crystal	space group	case	functional	remark	result
C4H16ClI5N8S4	P21/c	-	r²SCAN+rVV10	-	mean Bader charge (C) 1.24 e; mean Bader charge (H) 0.49 e; mean Bader charge (N) -1.32 e; mean Bader charge (S) 0.18 e; mean Bader charge (I) -0.44 e; mean Bader charge (Cl) -0.73 e
MgGaAlO4	R3m	-	DFT (PBEsol)	-	formation energy -2.53 eV/atom
CaInBr3	Cmcm	conduction electrons	HSE06+SOC	-	Seebeck coefficient at 300 K (doping 1e+18 per cm³) -401 μV/K; Seebeck coefficient at 300 K (doping 1e+19 per cm³) -212 μV/K; Seebeck coefficient at 300 K (doping 1e+20 per cm³) -97 μV/K; Seebeck coefficient at 300 K (doping 1e+21 per cm³) -74 μV/K
La3EuHf4O14	R-3m	-	DFT (r2SCAN)	-	hole mass (in the ab plane) 5.5 m_e; hole mass (along c) 4.4 m_e
TlCu3Se2	-	thin film exposing the (100) face, ≈14 Å thick, Se → S substitution at the outermost Se sites	HSE12s	-	electron affinity 3.45 eV
Y5Rh2In	I4/mcm	-	DFT (r2SCAN)	-	net magnetic moment 0.08 μB/atom
MoReS3Se	Pmm2	Ga substituting for Re (next to 4 S and 2 Se), 1 in 4	r²SCAN+D3(BJ)	-	substitution energy 1.27 eV
TaRhNiLi	I-4m2	on the lattice of TaRhNiCu	MACE-MPA-0 (machine-learned potential)	-	lowest optical phonon at the zone centre (negative if imaginary) 128.1 cm⁻¹
Na3Li3MgBr8	R-3m	-	r²SCAN+rVV10	-	electron density of states mass 0.34 m_e; effective density of conduction states at 300 K 4.9e+18 per cm³; distance to the next conduction band 0.96 eV; hole mass 2.2 m_e; hole density of states mass 6.1 m_e; effective density of valence states at 300 K 3.8e+20 per cm³
CaZn3Ge	P4mm	-	WC	-	density of states within about 0.2 eV of the Fermi level 0.253 states/eV per atom
BaPtBiO6	P312	uniaxial strain ε = -0.5% along [11-20]	DFT (r2SCAN)	-	lattice constant a 5.451 Å; lattice constant c 5.769 Å; density 7.159 g/cm³; mean distance to the nearest neighbour 2.068 Å; shortest distance from Ba to its first shell of neighbours 2.682 Å; longest distance from Ba to its first shell of neighbours 2.687 Å
Cs2NaGdP2	Ibam	-	r²SCAN+rVV10	-	electron density of states mass 0.36 m_e; effective density of conduction states at 300 K 5.5e+18 per cm³; distance to the next conduction band of its spin 0.23 eV; distance to the conduction bottom of the other spin 0.21 eV; hole mass 1.1 m_e; hole density of states mass 1.2 m_e
CaBe2N2	I4/mcm	-	DFT (r2SCAN)	-	mean on site force constant (Ca) 117 N/m; mean on site force constant (Be) 299 N/m; mean on site force constant (N) 303 N/m
Mg2GeO4	Fd-3m	holes	r²SCAN+SOC	-	Seebeck coefficient at 600 K (doping 1e+18 per cm³) 839 μV/K; Seebeck coefficient at 600 K (doping 1e+19 per cm³) 641 μV/K; Seebeck coefficient at 600 K (doping 1e+20 per cm³) 443 μV/K; Seebeck coefficient at 600 K (doping 1e+21 per cm³) 248 μV/K
Cr2MnZnN	Amm2	-	DFT (r2SCAN)	-	plasma frequency 1.67 eV; rms Fermi velocity 2.76 ×10⁵ m/s; resistivity times mean free path 50.9 ×10⁻¹⁶ Ω m²; lowest plasma frequency 1.46 eV; highest plasma frequency 1.78 eV; resistivity times mean free path along best axis 45.9 ×10⁻¹⁶ Ω m²
W3Pt on amorphous ZrO2	-	-	DFT (r2SCAN)	a learned potential made the glass; this method failed a lab check: effective work function on HfO₂	effective work function 4.19 eV